formula; space group; theory; plasma energy [eV]; r.m.s. Fermi speed [×10⁵ m/s]; product of resistivity and mean free path [×10⁻¹⁶ Ω m²]; ω_p,min [eV]; largest principal plasma frequency [eV]; ρ × λ (best axis) [×10⁻¹⁶ Ω m²]
Au5Ca2Ga4; Fmmm, No. 69; DFT (r2SCAN); 4.41; 6.70; 18.1; 3.80; 5.10; 14.5
Ge2Pd8Pt; C2/m, No. 12; DFT (r2SCAN); 4.11; 4.32; 14.2; 3.51; 4.40; 12.3
Y2Fe2RhIr2B4; Fmmm; DFT (r2SCAN); 2.12; 2.52; 30.9; 2.05; 2.21; 26.3
ordered Sr0.5Ca0.5PdGa2; Amm2, No. 38; DFT (r2SCAN); 4.77; 6.29; 14.8; 4.16; 5.11; 13.1